DFT results

1. Ti2W10Al3Cu (space group Fmm2): CHGNet 0.3.0 (machine-learned potential) conventional cell volume 1005 Å³, number of atoms in the cell 64
2. InAl5P2As4 (space group P3m1): DFT-r2SCAN unit cell volume (Z = 1) 274.7 Å³, volume per atom 22.89 Å³
3. C12H36Cl12O6S6Tc3 (space group P-1): BEEF-vdW unit cell volume (Z = 1) 1102 Å³
4. ordered Cd0.8Zn0.2Se (space group I-4): r²SCAN+rVV10 volume of the unit cell (20 atoms) 541.2 Å³
5. ZrVTe4 (space group P2/m): r²SCAN+rVV10 conventional cell volume (6 atoms) 169.1 Å³
6. Zr2InC MAX phase (space group P63/mmc): DFT-PBEsol conventional cell volume 143.4 Å³, number of atoms in the cell 8, volume per atom 17.92 Å³
7. Y2Ir2Cu (space group Immm): DFT-HSE06 cell volume V (10 atoms) 195.2 Å³
8. MgAl2P2 (space group P63/mmc): r²SCAN+D3(BJ) volume of the unit cell (Z = 2) 190.9 Å³
9. SrSnO3 (space group Imma): rigid-ion Morse (force field) volume of the unit cell 267.6 Å³, number of formula units Z 4
10. Na3YF6 (space group Fm-3m): r²SCAN+rVV10 unit cell volume (Z = 4) 631.2 Å³
11. Sc3Mg2Rh (space group Cmmm): DFT-r2SCAN cell volume V (24 atoms) 498.0 Å³, volume per atom 20.75 Å³
12. NiAs-type MgTe (space group P63/mmc): HSEsol cell volume V (4 atoms) 102.4 Å³, volume per atom 25.60 Å³
13. Sr2TaSnO6 (space group P4/mmm): DFT-PBE unit-cell volume 148.4 Å³, number of atoms in the cell 10
14. Zr2TaTiSi4 (space group Pm): DFT-PBEsol cell volume V (Z = 1) 127.9 Å³
15. GaScO3 (space group R32): MACE-MPA-0 (machine-learned potential) cell volume V (hexagonal axes, Z = 6) 329.7 Å³
16. CaF2 (space group Fm-3m): TM volume of the unit cell 161.6 Å³, number of atoms in the cell 12
17. SrAuZn2Ge (space group Fmm2): DFT-HSE06 volume of the unit cell 418.6 Å³, number of atoms in the cell 20
18. Sc3SiO (space group P4/mbm): DFT-r2SCAN unit cell volume 160.3 Å³, number of formula units Z 2
19. Zr3Pt2PdZn3 (space group P-62m): DFT-PBEsol volume of the unit cell 152.5 Å³, number of formula units Z 1
20. BaMgHfTiO6 (space group F-43m): DFT-PBEsol cell volume V 514.7 Å³, number of formula units Z 4
21. SrYSi4N7 (space group P63mc): r²SCAN+rVV10 unit cell volume (Z = 2) 306.0 Å³
22. U3Sb2N3 (space group P4/nmm): DFT-r2SCAN unit-cell volume 315.4 Å³, number of formula units Z 2
23. TiCuAl (space group Amm2): DFT-r2SCAN cell volume (24 atoms) 348.0 Å³
24. BiScO2 (space group Fmm2): r²SCAN+rVV10 cell volume V (Z = 32) 2156 Å³, volume per atom 16.84 Å³